Formula & Space group & Functional & S K-edge XLD [Mb] & Energy of the first S K-edge peak below the conduction band minimum (BSE) [eV] \\
\hline
SF4 & Fdd2 & BSE on r2SCAN & 1.35 & 7.7 \\